Al2S3 (Cc) / r2SCAN / isochoric heat capacity (50 K): 20.0 J/(mol K) / isochoric heat capacity (100 K): 49.5 J/(mol K) / isochoric heat capacity (200 K): 87.0 J/(mol K) / isochoric heat capacity (298 K): 104.0 J/(mol K) / isochoric heat capacity (600 K): 119.0 J/(mol K) / isochoric heat capacity (1000 K): 122.5 J/(mol K); vs measured: Al2S3 (P61): heat capacity 105.06 J/(mol K) (298 K)
trigonal SrZnCoF6 (P-31c) / r2SCAN+U / isochoric heat capacity (50 K): 44.1 J/(mol K) / isochoric heat capacity (100 K): 103.5 J/(mol K) / isochoric heat capacity (200 K): 171.9 J/(mol K) / isochoric heat capacity (298 K): 197.1 J/(mol K) / isochoric heat capacity (600 K): 216.9 J/(mol K) / isochoric heat capacity (1000 K): 221.4 J/(mol K)
tetragonal BaPdSi3 (I4mm) / r2SCAN / isochoric heat capacity (50 K): 31.5 J/(mol K) / isochoric heat capacity (100 K): 72.5 J/(mol K) / isochoric heat capacity (200 K): 106.0 J/(mol K) / isochoric heat capacity (298 K): 115.5 J/(mol K) / isochoric heat capacity (600 K): 122.5 J/(mol K) / isochoric heat capacity (1000 K): 124.0 J/(mol K)
monoclinic BaBe(PO4)F (Cc) / r2SCAN / isochoric heat capacity (50 K): 28.0 J/(mol K) / isochoric heat capacity (100 K): 60.0 J/(mol K) / isochoric heat capacity (200 K): 102.4 J/(mol K) / isochoric heat capacity (298 K): 130.4 J/(mol K) / isochoric heat capacity (600 K): 172.8 J/(mol K) / isochoric heat capacity (1000 K): 188.8 J/(mol K)
trigonal RbGeIO6 (P312) / r2SCAN / isochoric heat capacity (50 K): 33.3 J/(mol K) / isochoric heat capacity (100 K): 68.4 J/(mol K) / isochoric heat capacity (200 K): 125.1 J/(mol K) / isochoric heat capacity (298 K): 162.9 J/(mol K) / isochoric heat capacity (600 K): 204.3 J/(mol K) / isochoric heat capacity (1000 K): 216.9 J/(mol K)
orthorhombic PdSnS (Pca2_1) / r2SCAN / isochoric heat capacity (50 K): 18.9 J/(mol K) / isochoric heat capacity (100 K): 43.8 J/(mol K) / isochoric heat capacity (200 K): 63.9 J/(mol K) / isochoric heat capacity (298 K): 69.3 J/(mol K) / isochoric heat capacity (600 K): 73.5 J/(mol K) / isochoric heat capacity (1000 K): 74.4 J/(mol K)
Ni20Al3B6 (Fm-3m) / r2SCAN / isochoric heat capacity (50 K): 72 J/(mol K) / isochoric heat capacity (100 K): 273 J/(mol K) / isochoric heat capacity (200 K): 508 J/(mol K) / isochoric heat capacity (298 K): 606 J/(mol K) / isochoric heat capacity (600 K): 690 J/(mol K) / isochoric heat capacity (1000 K): 710 J/(mol K)
cubic Y3InO (Pm-3m) / r2SCAN / isochoric heat capacity (50 K): 40.0 J/(mol K) / isochoric heat capacity (100 K): 79.5 J/(mol K) / isochoric heat capacity (200 K): 107.5 J/(mol K) / isochoric heat capacity (298 K): 116.0 J/(mol K) / isochoric heat capacity (600 K): 122.5 J/(mol K) / isochoric heat capacity (1000 K): 124.0 J/(mol K)
tetragonal YbOBr (P4/nmm) / r2SCAN+rVV10 / isochoric heat capacity (50 K): 24.3 J/(mol K) / isochoric heat capacity (100 K): 42.0 J/(mol K) / isochoric heat capacity (200 K): 57.9 J/(mol K) / isochoric heat capacity (298 K): 65.4 J/(mol K) / isochoric heat capacity (600 K): 72.0 J/(mol K) / isochoric heat capacity (1000 K): 73.8 J/(mol K)
Ba2ZnS3 (Pnma) / r2SCAN+rVV10 / isochoric heat capacity (50 K): 49.2 J/(mol K) / isochoric heat capacity (100 K): 97.8 J/(mol K) / isochoric heat capacity (200 K): 132.0 J/(mol K) / isochoric heat capacity (298 K): 141.0 J/(mol K) / isochoric heat capacity (600 K): 147.6 J/(mol K) / isochoric heat capacity (1000 K): 148.8 J/(mol K)
orthorhombic MnOSe (Pnma) / r2SCAN+rVV10 / isochoric heat capacity (50 K): 11.1 J/(mol K) / isochoric heat capacity (100 K): 29.7 J/(mol K) / isochoric heat capacity (200 K): 53.1 J/(mol K) / isochoric heat capacity (298 K): 63.0 J/(mol K) / isochoric heat capacity (600 K): 71.4 J/(mol K) / isochoric heat capacity (1000 K): 73.5 J/(mol K)
tetragonal CsMnAs (P4/nmm) / r2SCAN+rVV10 / isochoric heat capacity (50 K): 33.3 J/(mol K) / isochoric heat capacity (100 K): 56.7 J/(mol K) / isochoric heat capacity (200 K): 69.3 J/(mol K) / isochoric heat capacity (298 K): 72.3 J/(mol K) / isochoric heat capacity (600 K): 74.1 J/(mol K) / isochoric heat capacity (1000 K): 74.7 J/(mol K)
monoclinic CsTi2Cl7 (P2/c) / r2SCAN+U+rVV10 / isochoric heat capacity (50 K): 81 J/(mol K) / isochoric heat capacity (100 K): 154 J/(mol K) / isochoric heat capacity (200 K): 213 J/(mol K) / isochoric heat capacity (298 K): 231 J/(mol K) / isochoric heat capacity (600 K): 245 J/(mol K) / isochoric heat capacity (1000 K): 248 J/(mol K)
In3GeO6 (Cmc21) / r2SCAN / isochoric heat capacity (50 K): 40 J/(mol K) / isochoric heat capacity (100 K): 96 J/(mol K) / isochoric heat capacity (200 K): 169 J/(mol K) / isochoric heat capacity (298 K): 203 J/(mol K) / isochoric heat capacity (600 K): 235 J/(mol K) / isochoric heat capacity (1000 K): 244 J/(mol K)
cinnabar HgTe / r2SCAN+rVV10 / isochoric heat capacity (50 K): 32.8 J/(mol K) / isochoric heat capacity (100 K): 43.4 J/(mol K) / isochoric heat capacity (200 K): 48.0 J/(mol K) / isochoric heat capacity (298 K): 49.0 J/(mol K) / isochoric heat capacity (600 K): 49.6 J/(mol K) / isochoric heat capacity (1000 K): 49.8 J/(mol K); vs measured: HgTe (F-43m): heat capacity 53.8 J/(mol K) (300 K)
monoclinic Ge2SiAs3 (C2/m) / r2SCAN+rVV10 / isochoric heat capacity (50 K): 38.4 J/(mol K) / isochoric heat capacity (100 K): 81.6 J/(mol K) / isochoric heat capacity (200 K): 122.4 J/(mol K) / isochoric heat capacity (298 K): 135.6 J/(mol K) / isochoric heat capacity (600 K): 145.8 J/(mol K) / isochoric heat capacity (1000 K): 148.2 J/(mol K)